{"formula": "ZrPdSi2", "sg": "Pmc21", "xc": "PET-OMat-S (machine-learned potential)", "unit cell volume (Z = 2) [Å³]": 131.9}
{"formula": "trigonal Ga4PAsSb2", "sg": "P3m1, #156", "xc": "AM05", "unit cell volume [Å³]": 200.3, "number of formula units Z": 1}
{"formula": "rhombohedral Li4Mn3O8", "sg": "R-3m, #166", "xc": "r²SCAN+U", "unit cell volume (hexagonal axes) [Å³]": 415.4, "number of atoms in the cell": 45}
{"formula": "1T-TiSe2", "sg": "P-3m1, #164", "xc": "PBE+D3(BJ)", "unit cell volume (3 atoms) [Å³]": 61.56}
{"formula": "monoclinic Hg2SbF7", "sg": "C2/m, #12", "xc": "r²SCAN+D4", "unit cell volume [Å³]": 703.6, "number of atoms in the cell": 40}
{"formula": "defect chalcopyrite HgAl2S4", "xc": "LDA", "unit cell volume (14 atoms) [Å³]": 298.6, "volume per atom [Å³]": 21.33}
{"formula": "tetragonal MnCrVO6", "sg": "P-421m, #113", "xc": "HSEsol", "unit cell volume (18 atoms) [Å³]": 166.1, "volume per atom [Å³]": 9.230}
{"formula": "SrMgAu2Sn2", "sg": "P-3m1", "xc": "optPBE-vdW", "unit cell volume (6 atoms) [Å³]": 148.8}